| crystal | space group | method | result |
|---|---|---|---|
| monoclinic SnGeMnTe₄ | Cm | MACE-MPA-0 (machine-learned potential) | cell volume 409.5 Å³; number of formula units Z 2 |
| monoclinic Cd₃Hg₃Se₂Te₃S | Cm | r²SCAN | unit-cell volume 756.7 Å³; number of atoms in the cell 24; volume per atom 31.53 Å³ |
| orthorhombic Ba₄Hf₄O₁₁(O₂) | Immm | r²SCAN | volume of the unit cell 595.1 Å³; number of formula units Z 2; volume per atom 14.17 Å³ |
| triclinic PtSe₂Cl₆ | P1̄ | HSE06+D3(BJ) | volume of the unit cell (Z = 1) 236.7 Å³ |
| monoclinic PtTeSe | P2/m | BEEF-vdW | unit cell volume 150.1 Å³; number of atoms in the cell 6 |
| hexagonal CoPdGe | P6̄2m | PBE | unit cell volume 123.8 Å³; number of formula units Z 3; volume per atom 13.75 Å³ |
| orthorhombic B₂Al₃N₅ | Imm2 | r²SCAN | unit cell volume (Z = 2) 170.0 Å³; volume per atom 8.501 Å³ |
| tetragonal CaMnBi₂ | I4̄m2 | PBEsol | cell volume 417.2 Å³; number of formula units Z 4 |
| CuAl2-type Ta₂Ni | - | PBEsol | volume of the unit cell (Z = 4) 182.6 Å³; volume per atom 15.21 Å³ |
| tetragonal MgPd₄Zn₄ | I4/mmm | r²SCAN | unit cell volume (18 atoms) 261.2 Å³ |
| BaRhSn4 | Cmcm | r²SCAN | cell volume V 624.7 Å³; number of atoms in the cell 24 |
| trigonal Ge₂SSe₂Te | P3m1 | LDA | unit cell volume 128.6 Å³; number of atoms in the cell 6 |
| rhombohedral Na₃U₄O₁₂ | R3̄ | r2SCAN+U | conventional cell volume (hexagonal axes) 849.9 Å³; number of atoms in the cell 57 |
| monoclinic Tl₃U₂NpS₆ | C2/m | r2SCAN+rVV10 | conventional cell volume 647.3 Å³; number of atoms in the cell 24 |
| orthorhombic NbTaTi₂Si₄ | Pmm2 | PET-MAD-S 1.6 (machine-learned potential) | volume of the conventional unit cell (8 atoms) 121.9 Å³ |
| orthorhombic In₂Al₂NP₃ | Amm2 | MACE-MPA-0+D3(BJ) (machine-learned potential) | cell volume 313.2 Å³; number of formula units Z 2 |
| cubic Ba₃Sr | Pm3̄m | r²SCAN | cell volume V 259.9 Å³; number of formula units Z 1 |
| tetragonal Na₂HF | P4/mmm | SevenNet-l3i5+D3(BJ) (machine-learned potential) | volume of the unit cell (4 atoms) 50.41 Å³ |
| trigonal NbPtS₃Se | P3m1 | r2SCAN+rVV10 | conventional cell volume (6 atoms) 120.3 Å³ |
| rhombohedral LiPb₃MnTa₄S₉ | R3m | r2SCAN+rVV10 | unit cell volume (hexagonal axes) 1080 Å³; number of atoms in the cell 54 |
| orthorhombic ErPdSn | Pnma | r²SCAN | cell volume V (Z = 4) 258.4 Å³ |
| L12 TaRh₃ | Pm3̄m | HSE06 | cell volume (Z = 1) 56.96 Å³; volume per atom 14.24 Å³ |
| InLaYAl | F-43m | HSE06 | volume of the conventional unit cell 433.6 Å³; number of formula units Z 4 |
| cubic Ca₃Sr | Pm3̄m | r²SCAN | conventional cell volume 186.0 Å³; number of formula units Z 1 |
| orthorhombic In₃NAs₂ | Imm2 | WC | cell volume (12 atoms) 284.7 Å³; volume per atom 23.73 Å³ |
| wurtzite BeSe | - | PET-OMAD-S (machine-learned potential) | unit cell volume (4 atoms) 67.64 Å³; volume per atom 16.91 Å³ |
| GeTe2 | I-42d | r2SCAN+rVV10 | cell volume V (Z = 4) 406.0 Å³ |
| tetragonal V₂RuIr | I4/mmm | PBE | conventional cell volume (8 atoms) 110.4 Å³; volume per atom 13.80 Å³ |
| cubic Ge₃Sb₄ | I4̄3d | SevenNet-l3i5 (machine-learned potential) | volume of the conventional unit cell 803.5 Å³; number of formula units Z 4; volume per atom 28.70 Å³ |
| trigonal La₃TiAl₂O₉ | P3̄m1 | r²SCAN | volume of the conventional unit cell (Z = 1) 169.8 Å³ |
| tetragonal Cu₂BiO₄ | I4₁/a | SevenNet-0 (machine-learned potential) | cell volume 334.3 Å³; number of formula units Z 4 |
| orthorhombic Ca₂MoCu | Pmma | r²SCAN | unit cell volume 2186 Å³; number of atoms in the cell 80; volume per atom 27.33 Å³ |